Simulation summary

Crystal & Space group & Functional & Result \\
\hline
In5NAs4 & I-4m2 & r2SCAN & cell volume V (20 atoms) 507.6 Å³; volume per atom 25.38 Å³ \\
rock-salt PbTe & Fm-3m & PBE & cell volume V 281.4 Å³; number of formula units Z 4; volume per atom 35.18 Å³ \\
Na3GaH6 & Fm-3m, cubic & HSE06 & cell volume V 469.6 Å³; number of formula units Z 4; volume per atom 11.74 Å³ \\
Cs2MnBr5 & P4/mmm, tetragonal & r2SCAN+rVV10 & cell volume V 294.8 Å³; number of atoms in the cell 8; volume per atom 36.85 Å³ \\
CaAl2O4 & P2_1/m, monoclinic & r2SCAN & cell volume V 144.5 Å³; number of formula units Z 2; volume per atom 10.32 Å³ \\
Ir2Pt & I4/mmm, tetragonal & PET-OMAD-S (machine-learned potential) & cell volume V 86.27 Å³; number of formula units Z 2 \\
Ag2Ta4O11 & R-3c, rhombohedral & r2SCANh & cell volume V (hexagonal axes) 1227 Å³; number of atoms in the cell 102; volume per atom 12.03 Å³ \\
Y3AuAl3Si2 & P-62m, hexagonal & MS-PBEl & cell volume V 178.5 Å³; number of formula units Z 1 \\
alpha-B & R-3m & LDA & cell volume V (hexagonal axes) 252.8 Å³; number of atoms in the cell 36 \\
KAg3TiS4 & P-43m, cubic & r2SCAN+rVV10 & cell volume V (Z = 1) 229.0 Å³; volume per atom 25.45 Å³ \\
MgIn2SeS2Te & P1 & r2SCAN & cell volume V 203.6 Å³; number of formula units Z 1 \\
Li2Cl3 & R-3c, rhombohedral & PBEsol & cell volume V (hexagonal axes) 554.6 Å³; number of atoms in the cell 30 \\
Cd3Ga & Cmcm, orthorhombic & PBEsol & cell volume V 330.7 Å³; number of formula units Z 4 \\
NiCr2O4 & Fd-3m, cubic & LAK & cell volume V 594.2 Å³; number of atoms in the cell 56 \\
FeSi4As2P2 & P1, triclinic & r2SCAN & cell volume V (9 atoms) 151.6 Å³ \\
L10 NiFe & P4/mmm & PBE & cell volume V (Z = 1) 22.74 Å³ \\
Ta2VC3 & C2/m, monoclinic & r2SCAN & cell volume V 253.0 Å³; number of formula units Z 4 \\
Cs3HI2 & P-3m1, trigonal & r2SCAN+rVV10 & cell volume V 284.0 Å³; number of formula units Z 1 \\
Pr3Ni2B2N3 & I4/mmm, tetragonal & r2SCAN & cell volume V (20 atoms) 273.6 Å³ \\
MgRh2Ga5 & Immm, orthorhombic & r2SCAN & cell volume V 253.9 Å³; number of atoms in the cell 16; volume per atom 15.87 Å³ \\
Cs2BaCd2O4 & C2/m, monoclinic & r2SCAN & cell volume V 407.5 Å³; number of atoms in the cell 18 \\
TlPuO2(CO3) & P6_3/mmc, hexagonal & r2SCAN & cell volume V (16 atoms) 240.0 Å³; volume per atom 15.00 Å³ \\
Pb4CdS4Te & I4/m & r2SCAN & cell volume V (Z = 2) 543.3 Å³ \\
BaCu3P3 & Pm-3n, cubic & r2SCAN & cell volume V 263.9 Å³; number of atoms in the cell 14; volume per atom 18.85 Å³ \\
In2Te3 & R-3m, rhombohedral & PBE+D3(BJ) & cell volume V (hexagonal axes, Z = 3) 445.5 Å³ \\
Hf3CN2 & Cmcm, orthorhombic & r2SCAN & cell volume V 285.4 Å³; number of formula units Z 4; volume per atom 11.89 Å³ \\
GeSiO4 & Pmn2_1, orthorhombic & SevenNet-l3i5 (machine-learned potential) & cell volume V 106.0 Å³; number of atoms in the cell 12 \\
GeSi5N8 & F-43m & GFN1-xTB (tight binding) & cell volume V 517.1 Å³; number of formula units Z 4 \\
Mg2Zr4Pt4Sn5 & R3m, rhombohedral & r2SCAN & cell volume V (hexagonal axes) 1008 Å³; number of formula units Z 3 \\
Bi3Sb & Cm & PET-OMAD-S (machine-learned potential) & cell volume V 266.3 Å³; number of atoms in the cell 8 \\
ZrSb & P213 & r2SCAN & cell volume V 182.6 Å³; number of atoms in the cell 8; volume per atom 22.83 Å³ \\
α-BeCl2 & Ibam & PBE+D3(BJ) & cell volume V (12 atoms) 265.2 Å³ \\